First-principles data

Within DFT (r2SCAN), the 119Sn Mössbauer spectrum of Fe1 La4 Sn8 (space group Pmm2) is found to have an average isomer shift relative to CaSnO3 or SnO2 of 2.15 mm/s.
Within DFT (r2SCAN), La2Cu3In5 (space group Ibam) is found to have a density of states at the Fermi level of 0.42 per eV per atom.
Ir1 Ni1 Ru2 (space group Pmm2) was studied in MACE-MPA-0 (machine-learned potential), where its minimum optical phonon frequency ω_min at the Γ point (imaginary modes negative) equals 110.3 1/cm.
Ag1 Bi1 O6 Sr2 (space group P21/c) was studied in DFT (r2SCAN), where its n(O 2p) per atom summed over filled states equals 5.1 and its normalized first moment of the occupied O 2p projected density of states about the VBM equals -1.54 eV.
Al1 Li1 O6 Sn2 (space group R3) was studied in r²SCAN-L, where its cell volume per atom equals 10.6 Å³ per atom.
As2 Pt1 Si3 (space group P1) was studied in DFT (r2SCAN) (remark: signs depend on the cell's orientation), where its electro-optic coefficient r42 equals -0.29 pm/V, its electro-optic coefficient r33 equals 0.27 pm/V, its electro-optic coefficient r31 equals 0.14 pm/V, its electro-optic coefficient r53 equals 0.13 pm/V, its electro-optic coefficient r13 equals -0.09 pm/V and its electro-optic coefficient r51 equals -0.02 pm/V.
CoNiSn4 (space group P4/mmm) was studied in DFT (r2SCAN), where its shear modulus G equals 47.2 GPa, its Young's modulus E equals 122 GPa, its Poisson's ratio ν equals 0.30, its ρ_calc equals 8.37 g/cc, its modulus of hydrostatic compression equals 101 GPa and its AU equals 0.12.
As-site Si in As4 Ca3 Ge2 (space group P21/c) (Wyckoff 4e, x = 0.49, y = 0.2, z = 0.77) was studied in r²SCAN with HSE06 band edges, where its transition level ε(0/1−) measured from the VBM equals 0.27 eV and its transition level ε(0/1−) measured down from the CBM equals 0.95 eV.
Ag2 Cd1 S4 Si1 (space group I-42m) was studied in r²SCAN with spin–orbit coupling, where its S_undoped(900 K) equals -575 uV/K.
Within r²SCAN with spin–orbit coupling, free holes in cobalt triphosphide (space group Im-3) (remark: The undoped crystal's own electrons and holes change the coefficient by 10 μV/K or more up to 10¹⁹ per cm³ at 300 K, up to 10¹⁹ at 600 K and up to 10²⁰ at 900 K, and the second set's often at heavier doping and lower temperature too. Those values hang on the overlap, and on giving electrons and holes the same relaxation time. r2SCAN can close a real gap. HSE06 gives these bands a gap of 0.17 eV) is found to have a peak thermoelectric power factor per relaxation time at 300 K of 0.96 ×10¹⁰ W/(m K² s), a peak thermoelectric power factor per relaxation time at 600 K of 2.9 ×10¹⁰ W/(m K² s) and a peak thermoelectric power factor per relaxation time at 900 K of 5.2 ×10¹⁰ W/(m K² s).
Within r²SCAN+rVV10, Nb1 Te5 (space group Cmcm) is found to have a maximum on-site magnetic moment of 0.46 μB, a saturation magnetic polarisation Js of 0.00 T, a magnitude of the spin polarization at the Fermi level of 0.00 % and an energy of the lowest non-ferromagnetic order relative to the ferromagnetic state of -8 meV per magnetic atom.
Te-site Ni in In2 Se4 Te1 (space group I4/m) was studied in r²SCAN+rVV10 with HSE06 band edges (remark: further charges may be stable), where its transition level ε(0/1−) measured from the VBM equals 1.60 eV and its transition level ε(0/1−) measured down from the CBM equals 0.45 eV.
Sb in place of Si at the interface of TiSi(111) on Si(001) (1.12×10¹⁴ per cm²) was studied in DFT (r2SCAN) (remark: an idealized interface; this method failed its lab check), where its n-type Schottky barrier ΦBn equals 0.27 eV and its valence-band Schottky barrier equals 0.51 eV.
Within r²SCAN+U, Cr1 O2 Si1 (space group P2/c) is found to have a Cr 3d contribution to N(EF) in states per eV per Cr atom of 0.15, a Si 3p contribution to N(EF) in states per eV per Si atom of 0.24 and an O 2p contribution to N(EF) in states per eV per O atom of 0.024.
Te1 Y8 (space group P-62m) was studied in DFT (r2SCAN), where its C11 equals 76.1 GPa, its C12 equals 30.6 GPa, its C13 equals 26.4 GPa, its C33 equals 82.0 GPa and its C44 equals 34.7 GPa.
La2TeF4 (space group R-3m) (at 600 K) was studied in DFT (r2SCAN), where its phononic part of the thermal conductivity for heat flow along the crystallographic a axis equals 1.6 W/(m K), its κph ∥ b equals 1.6 W/(m K) and its c-axis phonon thermal conductivity kph equals 1.3 W/(m K).
Within hybrid DFT (HSE06), a neutral N vacancy (site 4 of 4) in Ba2NbN3 (space group C2/c) (24-atom cell) is found to have a calculated largest energy gap near the Fermi level of 1.240 eV and a calculated occupied-unoccupied gap of 0.000 eV.
N on O's site next to N on O's site in hexagonal La2O3 (space group P-3m1) was studied in DFT (r2SCAN) (remark: a level of N_O–N_O may be missing), where its transition level ε(3+/2+) measured from the VBM equals 1.72 eV and its transition level ε(2+/2−) measured from the VBM equals 2.22 eV.
Within DFT (r2SCAN), a neutral Ti-site vacancy (14-fold site) in pentatitanium trisilicide (space group I4/mcm) (periodic cell with 32 atoms) is found to have an average nearest-neighbor outward relaxation at the defect site of 0.001 Å and a maximum displacement of a host atom from its unrelaxed position of 0.142 Å.
Within DFT (r2SCAN), Pt2InSb (space group P-6m2) is found to have a C11 of 181 GPa, a C12 of 131 GPa, a C13 of 89.4 GPa, a C33 of 299 GPa and a C44 of 59.3 GPa.
In-site Sn in ordered CuIn0.5Al0.5S2 (space group I-42m) was studied in r²SCAN with HSE06 band edges, where its number of unpaired spins in charge state +1 equals 0.00, its number of unpaired spins in charge state 0 equals 1 and its number of unpaired spins in charge state -1 equals 0.00.
Within r²SCAN and r²SCAN+rVV10, Bi10 Ca2 O17 (space group P1) (remark: signs depend on the cell's orientation) is found to have an electro-optic coefficient r42 of -0.38 pm/V, an electro-optic coefficient r51 of -0.32 pm/V, an electro-optic coefficient r61 of 0.31 pm/V, an electro-optic coefficient r43 of 0.23 pm/V, an electro-optic coefficient r22 of 0.07 pm/V and an electro-optic coefficient r53 of 0.00 pm/V.
Y1 Zr5 (space group P-62m) was studied in DFT (r2SCAN), where its ε2^inter(0.5 eV) equals 51, its ε2^inter(0.75 eV) equals 64, its ε2^inter(1 eV) equals 51, its ε2^inter(1.25 eV) equals 35, its ε2^inter(1.5 eV) equals 31 and its ε2^inter(2 eV) equals 31.
Hg1 Mg2 Te3 (space group Cc) was studied in r²SCAN with spin–orbit coupling, where its Seebeck coefficient along the maximum-conductivity direction at zero doping and T = 900 K equals -513 uV/K, its intrinsic Seebeck coefficient along the second most conductive axis at 900 K equals -406 uV/K and its thermopower S at 900 K (undoped, direction of third-highest electrical conductivity) equals -478 uV/K.
CuAu3O6 (space group P1) (temperature: 900, bands: hse06, carriers: electrons, doping: 19) was studied in strained cells' stresses (r²SCAN), where its longitudinal elastic constant cl (input to AMSET) equals 168 GPa.
Within r²SCAN with spin–orbit coupling, dizinc titanate (space group Imma) is found to have a S_undoped(900 K) of -182 uV/K.
Nd3CuSiS7 (space group P63) was studied in DFT (r2SCAN), where its ratio of bulk to shear moduli (K/G) equals 1.89, its longitudinal sound velocity vL equals 5.06 km s⁻¹, its speed of sound (transverse waves) equals 2.82 km s⁻¹, its vm equals 3.13 km s⁻¹, its Debye temperature (ΘD) equals 335 K and its theoretical minimum κL equals 0.77 W/(m K).
Al2 Ir3 Ti3 (108) (space group P4/mmm) was studied in DFT (r2SCAN), where its surface energy γ equals 2.01 J/m2.
F4 K1 O1 Os1 (space group C2/m) was studied in DFT (r2SCAN), where its C44 equals 27.4 GPa, its C55 equals 11.8 GPa, its C66 equals 16.4 GPa, its C15 equals 10.4 GPa, its C25 equals -2.6 GPa and its C35 equals 2.6 GPa.
Within DFT (r2SCAN), L10 NiPt is found to have a size of the spin moment per nickel atom with spin-orbit interaction included of 0.93 μB, a size of the spin moment per platinum atom with spin-orbit interaction included of 0.38 μB and a net spin moment with SOC of 1.23 μB per formula unit.
A neutral Mg-site vacancy (next to 1 Ga, 3 Mg and 12 Zn) in Ga1 Mg3 Zn8 (space group Cm) (36 atoms per supercell, pure elements as reference) was studied in DFT (r2SCAN), where its defect formation enthalpy ΔHf equals 0.94 eV.
Within DFT (r2SCAN), As1 Ru1 Ti1 (space group Ima2) is found to have a d ln M/d ln V of 2.42 and a modulus of hydrostatic compression of 201 GPa.